Task: estimate the r2SCAN+rVV10 result for MnP$_2$O$_7$ (space group P2$_1$).
Answer: cell volume V 233.8 Å³, number of atoms in the cell 20 and volume per atom 11.69 Å³

Q: What does r2SCAN give for Al$_4$Ni$_2$Ru$_3$Nb (space group Amm2)?
A: The cell volume V is 265.8 Å³ and the number of atoms in the cell is 20.

Q: What does r2SCAN give for RuFeTaSc (space group F-43m)?
A: The cell volume V is 242.6 Å³ and the number of formula units Z is 4.

Q: What does r2SCAN give for FeTiB$_3$ (space group Cmcm)?
A: The cell volume V is 167.4 Å³ and the number of formula units Z is 4.

Q: What does HSE06 give for RhYP (space group I4$_1$md)?
A: The cell volume V (Z = 4) is 219.2 Å³ and the volume per atom is 18.27 Å³.

Task: estimate the SevenNet-0 (machine-learned potential) result for PtRuHf$_2$ (space group Pmmm) (remark: doubtful: it relaxed to a cell whose proportions differ from the given one's by over 8%).
Answer: cell volume V 70.41 Å³, number of formula units Z 1 and volume per atom 17.60 Å³

Task: estimate the vdW-DF3-opt2 result for CsGeSb (space group P3m1).
Answer: cell volume V (3 atoms) 106.1 Å³

Q: What does PBEsol give for Cu$_3$InO$_2$ (space group R-3m)?
A: The cell volume V (hexagonal axes, Z = 3) is 274.4 Å³.

Task: estimate the HSEsol result for K2Zn(CN)4 (space group Fd-3m).
Answer: cell volume V 1933 Å³ and number of formula units Z 8

Task: estimate the PBEsol result for GaAl$_2$P$_3$ (space group R3).
Answer: cell volume V (hexagonal axes) 732.8 Å³ and number of formula units Z 6

Q: What does PBEsol give for Ta2Pt (space group I4/mcm)?
A: The cell volume V is 207.5 Å³ and the number of formula units Z is 4.

Q: What does rMS-RPBEl give for In$_2$SrSe$_4$ (space group I422)?
A: The cell volume V (14 atoms) is 436.7 Å³ and the volume per atom is 31.19 Å³.

Q: What does r2SCAN give for Ti3MnFe2 (space group P4/mmm)?
A: The cell volume V (6 atoms) is 77.46 Å³.

Q: What does r2SCAN give for η-carbide-type Cu$_3$Ti$_3$O?
A: The cell volume V (Z = 16) is 1392 Å³.

Q: What does r2SCAN give for AlLi$_2$NaH$_6$ (space group R3)?
A: The cell volume V (hexagonal axes) is 278.7 Å³ and the number of formula units Z is 3.

Task: estimate the MS-B86bl result for Cu3Au-type InPt$_3$.
Answer: cell volume V 63.62 Å³ and number of atoms in the cell 4

Task: estimate the PBEsol result for Ga$_5$InAsSb$_5$ (space group P3m1).
Answer: cell volume V 342.7 Å³ and number of atoms in the cell 12

Q: What does r2SCAN give for Al$_2$Hf$_3$N (space group P4$_1$32)?
A: The cell volume V is 386.6 Å³ and the number of formula units Z is 4.

Task: estimate the PET-OMat-S (machine-learned potential) result for Mn$_4$SrBaO$_8$ (space group P-31m).
Answer: cell volume V (14 atoms) 220.9 Å³

Task: estimate the r2SCAN+D3(BJ)-ATM result for Cd$_4$K$_2$Cs$_2$AsP$_3$ (space group Cm).
Answer: cell volume V (24 atoms) 723.9 Å³

Task: estimate the rev-vdW-DF2 result for PbSn4STe4 (space group I4/mmm).
Answer: cell volume V 652.4 Å³, number of formula units Z 2 and volume per atom 32.62 Å³

Q: What does r2SCAN give for Ga$_4$NbTi$_5$ (space group P4/mmm)?
A: The cell volume V is 160.7 Å³ and the number of formula units Z is 1.

Task: estimate the r2SCAN+D3(BJ) result for Bi$_3$ScSe$_6$ (space group R3m).
Answer: cell volume V (hexagonal axes) 833.8 Å³ and number of atoms in the cell 30

Task: estimate the Stillinger-Weber (force field) result for HgCd$_2$SeTe$_2$ (space group Imm2).
Answer: cell volume V (12 atoms) 382.0 Å³ and volume per atom 31.83 Å³